DFT results

r2SCAN predicts that Cu2PdSc3 [P-3m1] has a cell volume per atom of 17 Å³ per atom.
r2SCAN+rVV10 predicts that Ga3Ti5 [P6_3/mcm] has a maximum magnetic moment on an individual atom of 0.46 μB, a magnetisation μ_0M of 0.16 T, an absolute DOS spin polarization at E_F of 42 % and an energy of the lowest non-ferromagnetic order relative to the ferromagnetic state of 7 meV per magnetic atom.
PET-OMAD-S+D3(BJ) (machine-learned potential) gives Al5Ga2GeSb8 [P1] (close pair) an E(pair) − E(isolated defects) of 0.223 eV.
r2SCAN predicts that Co3Hf2Mn [R-3m] has a logarithmic volume derivative of the magnetic moment of 1.62 and a bulk modulus of elasticity of 161 GPa.
r2SCAN+rVV10 gives AuCeRbS3 [Cmcm] a mean Bader charge on rubidium atoms of 0.83 e, a mean Bader charge on cerium atoms of 1.93 e, a mean Bader charge on gold atoms of 0.00 e and a mean Bader charge on sulfur atoms of -0.92 e.
r2SCAN gives SrY3S4 [Cmmm] an unscreened Drude plasma energy of 5.03 eV, a minimum unscreened plasma energy over polarizations of 4.83 eV, a lowest plasmon energy of 2.63 eV, a width of the transparency window above the plasmon of 1.30 eV, a Q_LSP (−ε′/ε″) at 633 nm of 3.1 and a fraction of incident sunlight absorbed by an opaque specimen of 30 %.
HSE03 predicts that Ba2As [I4/mmm] (+1.5% biaxial strain in the (100) plane) has a DOS within ~0.2 eV of E_F of 0.421 states/eV per atom, an E_strained − E_unstrained of 3.525 meV/atom and a direction-averaged in-plane stress σ_ip (positive for tension) of 1.029 GPa.
r2SCAN and r2SCAN+rVV10 gives Hg(IO3)2 [P21] a refractive index n for polarisation along θ = 54° from z, φ = 180° from x of 2.070, a refractive index n for polarisation along θ = 36° from z, φ = 0° from x of 2.114 and a n (E ∥ b) of 2.174.
TPSSh predicts that Pb3S2Se4Sn3 [C2] (+1% biaxial strain in the (010) plane) has a calculated bandgap of 0.4 eV.
r2SCAN gives Ba4PdTi2O10 [Cmce] an average volume of barium atoms by Bader partitioning of 23.1 Å3, an average volume of palladium atoms by Bader partitioning of 10.6 Å3, an average volume of titanium atoms by Bader partitioning of 6.9 Å3 and an average volume of oxygen atoms by Bader partitioning of 13.7 Å3.
r2SCAN + spin-orbit coupling predicts that Ni5Pt3 [P4/mmm] has a magnetization due to electron spin of 0.59 T.
r2SCAN gives B6O12Ra2Yb [R-3] a resistivity–mean free path product along the worst axis of 355 ×10⁻¹⁶ Ω m².